Calculated properties

When HfV4C5 [R-3m] is calculated with SevenNet-l3i5 (machine-learned potential), the cell volume (hexagonal axes) is 290.1 Å³ and the number of atoms in the cell is 30.

We ran r²SCAN+SOC on Sc4Sb2BiP [P-3m1] and found that its volume of the conventional unit cell is 193.3 Å³ and its number of atoms in the cell is 8.